DFT results

crystal, symmetry, theory, remark, result
KLi6RuO6, R-3m, r²SCAN, -, field gradient Vzz (O) 6.75 ×10²¹ V/m²; field gradient's asymmetry (O) 0.19; quadrupole coupling size (O) 4.18 MHz; highest NQR line (O) 1.25 MHz
K4IBr2Cl, Imma, r2SCAN+rVV10, -, distance to the next valence band 0.09 eV
ZnO2, Pa-3, r²SCAN, without LO-TO splitting, highest zone-center phonon frequency 882 cm-1
BaSrCuAl, R3m, r2SCAN+rVV10, -, shear modulus 4.3 GPa; Young's modulus 11.8 GPa; Poisson ratio 0.37; density 3.68 g/cm³; hydrostatic bulk modulus 15.3 GPa; universal anisotropy index 3.1